Computed values

monoclinic La4PdGa [C2/c, monoclinic] by r2SCAN → energy above the hull (EAH) 58 meV per atom, cohesive energy of the solid 4.26 eV/atom, DOS(E_F) 0.88 per eV per atom, γ_band 12.42 mJ/(mol K²), density 6.92 g/cm³
monoclinic MgRuZn6 [C2/m, monoclinic] by r2SCAN → energy above the hull (EAH) 79 meV per atom, cohesive energy of the solid 2.20 eV/atom, DOS(E_F) 0.27 per eV per atom, γ_band 5.04 mJ/(mol K²), density 7.52 g/cm³
hexagonal Zr3Fe3NiGe2 [P-62m, hexagonal] by r2SCAN → energy above the hull (EAH) 88 meV per atom, cohesive energy of the solid 5.31 eV/atom, DOS(E_F) 0.52 per eV per atom, γ_band 11.07 mJ/(mol K²), density 7.43 g/cm³
orthorhombic Sc3ZrP4 [Cmmm, orthorhombic] by r2SCAN → energy above the hull (EAH) 0.0 meV per atom, cohesive energy of the solid 5.59 eV/atom, DOS(E_F) 0.21 per eV per atom, γ_band 4.00 mJ/(mol K²), density 3.89 g/cm³
monoclinic Ba5S4I [C2/m, monoclinic] by r2SCAN+rVV10 → energy above the hull (EAH) 5 meV per atom, cohesive energy of the solid 4.77 eV/atom, DOS(E_F) 0.26 per eV per atom, γ_band 6.2 mJ/(mol K²), density 4.60 g/cm³, formation energy with SOC -2.281 eV/atom
Ti6CuP2 [P-62m] by r2SCAN → energy above the hull (EAH) 66 meV per atom, cohesive energy of the solid 5.08 eV/atom, DOS(E_F) 0.70 per eV per atom, γ_band 14.94 mJ/(mol K²), density 5.09 g/cm³
hexagonal Sr2Pd7Al12 [P-6, hexagonal] by r2SCAN → energy above the hull (EAH) 9 meV per atom, cohesive energy of the solid 4.32 eV/atom, DOS(E_F) 0.36 per eV per atom, γ_band 17.6 mJ/(mol K²), density 5.69 g/cm³
Ca3CuIn3Si2 [P-62m] by r2SCAN → energy above the hull (EAH) 94 meV per atom, cohesive energy of the solid 3.43 eV/atom, DOS(E_F) 0.19 per eV per atom, γ_band 4.05 mJ/(mol K²), density 4.81 g/cm³
cubic Hf2Fe [Fd-3m, cubic] by r2SCAN → energy above the hull (EAH) 81 meV per atom, DOS(E_F) 0.63 per eV per atom, γ_band 4.47 mJ/(mol K²), density 12.52 g/cm³, formation energy with SOC -0.056 eV/atom
cubic CaLaAgSn [F-43m, cubic] by r2SCAN → energy above the hull (EAH) 28 meV per atom, cohesive energy of the solid 3.66 eV/atom, DOS(E_F) 0.33 per eV per atom, γ_band 3.08 mJ/(mol K²), density 5.97 g/cm³, formation energy with SOC -0.630 eV/atom
hexagonal La2Zn3Al6 [P-62m, hexagonal] by r2SCAN → energy above the hull (EAH) 28 meV per atom, cohesive energy of the solid 3.49 eV/atom, DOS(E_F) 0.26 per eV per atom, γ_band 6.8 mJ/(mol K²), density 4.75 g/cm³
Tb4Ni11In20 [C2/m] by r2SCAN → energy above the hull (EAH) 11 meV per atom, DOS(E_F) 0.38 per eV per atom, γ_band 31.2 mJ/(mol K²), density 9.02 g/cm³